Simulation summary

Ca$_{2}$MgBiSb in Cmc2$_{1}$
functional: r²SCAN and r²SCAN+rVV10
maximum Pockels coefficient r$_{max}$: 3.11 pm/V
maximum n³r: 104 pm/V
maximum n³r/ε with ε along the applied field: 4.47 pm/V

BaGaON in Pca2$_{1}$
functional: DFT (r2SCAN)
maximum Pockels coefficient r$_{max}$: 2.76 pm/V
maximum n³r: 28.1 pm/V
maximum n³r/ε with ε along the applied field: 1.56 pm/V

γ-silver sulfide iodide
functional: DFT (r2SCAN)
maximum Pockels coefficient r$_{max}$: 2.33 pm/V
maximum n³r: 46.7 pm/V
maximum n³r/ε with ε along the applied field: 3.34 pm/V

NH$_{4}$NaPO$_{3}$F·H$_{2}$O in Pc
functional: r²SCAN and r²SCAN+rVV10
maximum Pockels coefficient r$_{max}$: 1.40 pm/V
maximum n³r: 4.65 pm/V
maximum n³r/ε with ε along the applied field: 0.80 pm/V